Simulation summary

When Zn2Cd4Se3STe2 in C2, #5 is calculated with r2SCAN+D4, the formation energy per atom is -0.7 eV per atom.
We ran r²SCAN on Rb2UOs3O12 in C2 and found that its net magnetization is 0.0 Bohr magnetons per atom.
When CrLuSr3O6 in R-3c, #167 is calculated with r2SCAN+U, the energy above the hull (EAH) is 0.0 meV per atom and the mass density is 6.35 g/cm^3.
We ran r2SCAN+U on MgNiPdO4 in Imma and found that its phonon band center is 388 1/cm, its first-moment Debye temperature is 744 K, its largest frequency gap in the phonon band structure is 0 1/cm, its zero-point energy is 72.2 meV per atom and its specific heat capacity at constant volume c_V (T = 298 K) is 0.509 J g⁻¹ K⁻¹.
When Au2Mg2Ba in I4/mmm, #139 is calculated with PBEsol+SOC, the electron–phonon coupling constant λ is 0.31, the percentage of the electron-phonon coupling constant λ from the three lowest branches is 40 %, the T_c is 0.00 K, the superconducting critical temperature T_c (anisotropic calculation) is 0.00 K, the electronic specific heat coefficient γ including electron-phonon enhancement is 7.6 mJ/(K² mol of formula units) and the sum of the spin-up and spin-down DOS at the Fermi energy is 0.49 per eV per atom.
We ran r²SCAN on Al2GaMn in I4/mmm, #139 and found that its bulk modulus B is 86 GPa.
We ran HSE06+SOC on holes in rock-salt SrPo and found that its thermopower at 600 K for a doping level of 1e+18 cm⁻³ is 502 μV/K, its thermopower at 600 K for a doping level of 1e+19 cm⁻³ is 306 μV/K and its thermopower at 600 K for a doping level of 1e+20 cm⁻³ is 132 μV/K.
When CdSr2O2I2 in C2/m, #12 is calculated with HSEsol, the volume per atom is 25 Å3/atom.
We ran r2SCAN+rVV10 on TcHg2F5 in C2/m, #12 and found that its net magnetization is 0.4 Bohr magnetons per atom.
When a-In–Si–Zn–O (31.6 at.% In, 5.1 at.% Si, 2.8 at.% Zn and 60.5 at.% O) is calculated with r²SCAN (remark: a learned potential made the glass), the low-frequency dielectric constant is 14.5.
When NpRb2O2Br4 in C2/m, #12 is calculated with r2SCAN+rVV10, the volume per atom is 30 Å3/atom.
When langasite-type NbGa3Ba3Si2O14 is calculated with r²SCAN, the mass density is 5.03 g/cm^3, the signed distance to the hull of all other phases (positive above) is -14 meV per atom and the E_coh is 5.93 eV per atom.
We ran sX-LDA on Co substituting for Cu in Cu2SrO3 in Cmmm, #65 (x_Co = 8.33%) and found that its cell spin magnetic moment is 14 μ_B and its largest atomic spin magnetic moment is 2.801 μ_B.
We ran r2SCAN and r2SCAN+rVV10 on SrBa5S6 in C2/m, #12 and found that its electronic contribution to the dielectric constant is 4.40, its lattice contribution to the static dielectric constant is 8.01, its refractive index (RI) is 2.10, its linear birefringence is 0.001, its sub-gap reflectivity R is 0.126 and its electronic polarizability is 48.3 Å³ per formula unit.
When the Ag 3d core level of NbAgCs2Se4 in Fddd, #70 (reference: silver, in space group 225) is calculated with r²SCAN, the core-electron binding energy (CEBE) measured from the VB top is 367.76 eV, the BE shift is -0.54 eV, the initial-state core-level shift is -1.39 eV and the core-hole screening contribution to the binding energy shift is 0.86 eV.
When InPt3 in P63/mmc, #194 is calculated with r²SCAN, the Pt 5d partial density of states at the Fermi level per eV per Pt atom is 1.00, the In 5s partial density of states at the Fermi level per eV per In atom is 0.030 and the In 5p partial density of states at the Fermi level per eV per In atom is 0.12.